DFT results

rhombohedral BaTiO3 in R3m by rigid-ion Morse (force field) (remark: doubtful) -> volume of the unit cell (hexagonal axes) 192.4 Å³, number of atoms in the cell 15, volume per atom 12.82 Å³
BaSrPt in P4/nmm by SOGGA -> volume of the unit cell 194.7 Å³, number of atoms in the cell 6, volume per atom 32.46 Å³
gamma-GeTe by rev-vdW-DF2 -> volume of the unit cell 216.6 Å³, number of formula units Z 4
SnTe2 in #166 by r²SCAN+D3(BJ) -> volume of the unit cell (hexagonal axes, 9 atoms) 286.2 Å³, volume per atom 31.79 Å³
Ge2K3Mg2Rb in #6 by r2SCAN -> volume of the unit cell 287.0 Å³, number of atoms in the cell 8
AgAu2Pt in #10 by PBEsol -> volume of the unit cell 195.7 Å³, number of formula units Z 3
BCGa in #187 by PBE -> volume of the unit cell 32.90 Å³, number of formula units Z 1, volume per atom 10.97 Å³
Ta2Al3C4 in P63/mmc by PET-OMAD-S (machine-learned potential) -> volume of the unit cell (18 atoms) 198.5 Å³
Ru5V4Zn in #123 by r2SCAN -> volume of the unit cell (10 atoms) 133.8 Å³
GeLuRu2Si in #107 by r2SCAN -> volume of the unit cell (Z = 2) 166.9 Å³
AsCdCu in #186 by PBEsol -> volume of the unit cell (6 atoms) 122.0 Å³
Ca2O8Pd3 in #12 by r2SCAN -> volume of the unit cell 331.0 Å³, number of formula units Z 2
Mg2Mo3O8 in P63mc by PBEsol (remark: doubtful: the cells may differ in a second way, such as a distortion that only some of them made, so their differences needn't come from the stated change) -> volume of the unit cell (Z = 2) 295.1 Å³
Mg3Ni4In in P4/mmm by r2SCAN -> volume of the unit cell (Z = 1) 112.6 Å³
In2Lu2NiSn4 in #65 by r2SCAN -> volume of the unit cell (Z = 2) 418.0 Å³, volume per atom 23.22 Å³
AlGaIn4Lu4N10 in #6 by PET-MAD-S 1.6 (machine-learned potential) -> volume of the unit cell 240.4 Å³, number of formula units Z 1